Y4PdAu2Zn (R-3m) by PET-OMat-S (machine-learned potential) -> unit cell volume (hexagonal axes) 548.5 Å³, number of formula units Z 3, volume per atom 22.86 Å³
TiMoRe (P-3m1) by DFT-PBEsol -> unit cell volume 89.34 Å³, number of atoms in the cell 6